Computed values

When tetragonal HfY2Si (I4/mmm) is calculated with r2SCAN meta-GGA, the mean atomic volume is 25.5 Å3/atom.
We ran r2SCAN meta-GGA on monoclinic ZnMgCa (P2_1/c) and found that its mean atomic volume is 24.8 Å3/atom.